Crystal  Space group  Functional  Remark  Result
La2PdCuGe2  P-6m2  HISS  -  cell volume V (Z = 1) 136.3 Å³; volume per atom 22.72 Å³
tetragonal TlPuF4  P4/mmm  r2SCAN  -  unit cell volume 106.7 Å³; number of formula units Z 1
cubic GdOsGa3  Pm-3m  r2SCAN  -  conventional cell volume (Z = 3) 264.3 Å³
trigonal Sc2Mg2N  P-3m1  vdW-DF-cx  -  unit cell volume (5 atoms) 92.90 Å³
hexagonal MoSSe  P-6m2  GFN1-xTB (tight binding)  doubtful: it relaxed to a cell whose proportions differ from the given one's by over 8%  unit cell volume 113.9 Å³; number of atoms in the cell 6; volume per atom 18.98 Å³
CuPtF6  R-3  PBEsol  -  unit-cell volume (hexagonal axes, 24 atoms) 294.6 Å³
cubic NaTl2MoF6  Fm-3m  r²SCAN+U  -  cell volume (40 atoms) 639.6 Å³; volume per atom 15.99 Å³
tetragonal Au5ZnSn  P4/mmm  r2SCAN  -  unit cell volume (Z = 1) 131.2 Å³
tetragonal BaYSe2F  P4/mmm  LDA  -  unit-cell volume (Z = 1) 128.1 Å³
triclinic (H3O)Na3(SO4)2·H2O  P1  r2SCAN  -  unit cell volume (20 atoms) 216.8 Å³
triclinic C10H12N2O8S2  P-1  HSE06+D3(BJ)  -  volume of the conventional unit cell 353.8 Å³; number of formula units Z 1
hexagonal TaSe2  P6_3/mmc  PBE+D3(BJ)  -  cell volume (Z = 2) 129.0 Å³